With r2SCAN+U, we obtain for Rb3NiCl5 (C2/m) a cell volume (Z = 4) of 1104 Å³.

With PBE, we obtain for Ba3ZrTi2O9 (Amm2) a volume of the conventional unit cell (Z = 2) of 419.7 Å³ and a volume per atom of 13.99 Å³.

Calculations on M-YTaO4 (C2/c) with PBE0 yield a unit cell volume (24 atoms) of 293.2 Å³.

Calculations on Ca4Se3O (Pm-3m) with MACE-MPA-0 (machine-learned potential) yield a unit cell volume of 191.3 Å³ and a number of atoms in the cell of 8.

With r²SCAN, we obtain for Ba2Ag4Sn3P (P-4m2) a unit cell volume (10 atoms) of 257.6 Å³.

With HSE06, we obtain for ordered Hg0.25Cd0.75S0.75Se0.25 (R3m) a cell volume V (hexagonal axes) of 634.7 Å³ and a number of atoms in the cell of 24.

Calculations on Gd3InO (P-4m2) with HSE06 yield a unit cell volume of 113.6 Å³ and a number of formula units Z of 1.

Calculations on MoB3 (C2/m) with HSE06 yield a unit cell volume (16 atoms) of 134.2 Å³.

With PBE, we obtain for face-centered cubic Rh a unit cell volume (4 atoms) of 56.26 Å³ and a volume per atom of 14.07 Å³.

With r2SCAN+rVV10, we obtain for Pb2AuUS5 (Cmc21) a cell volume of 869.8 Å³ and a number of formula units Z of 4.

Calculations on BeAg2SnTe4 (Fmm2) with r²SCAN yield a cell volume V of 970.6 Å³, a number of atoms in the cell of 32 and a volume per atom of 30.33 Å³.

Calculations on V2TaMoS8 (Imm2) with rev-vdW-DF2 yield a cell volume of 429.1 Å³ and a number of formula units Z of 2.

With r2SCAN+U, we obtain for BaMn2CmO6 (P4/mmm) a volume of the conventional unit cell (10 atoms) of 117.6 Å³.

Calculations on ζ′-Au5Sn with HISS yield a volume of the unit cell (hexagonal axes) of 329.0 Å³ and a number of formula units Z of 3.

With PBEsol, we obtain for ordered Sn1.25Si0.75C (P3m1) a volume of the unit cell of 208.5 Å³ and a number of atoms in the cell of 12.

Calculations on rock-salt AgBr with PBEsol yield a unit cell volume of 182.6 Å³ and a number of atoms in the cell of 8.